First-principles data

Within LDA, Sn2ZnN (tin zinc nitride) (space group P6_3/mmc, No. 194) is found to have a unit cell volume (8 atoms) of 137.8 Å³.

zircon-type LuPO4 was studied in PBEsol+D3(BJ), where its unit cell volume equals 270.7 Å³ and its number of formula units Z equals 4.

Ba3Cd2As4 (barium cadmium arsenide) (space group C2/m, No. 12) was studied in PET-MAD-S 1.6+D3(BJ) (machine-learned potential), where its volume of the unit cell equals 526.9 Å³ and its number of atoms in the cell equals 18.

Sr2SiO4 (space group Imma, No. 74) was studied in r2SCAN, where its conventional cell volume equals 805.3 Å³, its number of atoms in the cell equals 56 and its volume per atom equals 14.38 Å³.

ordered Ta0.5Nb0.5As0.5P0.5 (space group Imm2, No. 44) was studied in PBEsol, where its unit cell volume equals 130.5 Å³, its number of atoms in the cell equals 8 and its volume per atom equals 16.31 Å³.

RbLiHgTe2 (rubidium lithium mercury telluride) (space group I-4m2, No. 119) was studied in MS0, where its volume of the unit cell (Z = 2) equals 323.9 Å³ and its volume per atom equals 32.39 Å³.

Within r2SCAN, the Cu-Ga compound Cu5Ga (space group C2/m, No. 12) is found to have a unit-cell volume (12 atoms) of 142.9 Å³.

zinc-blende GaSb was studied in PBEsol, where its conventional cell volume (Z = 4) equals 228.5 Å³.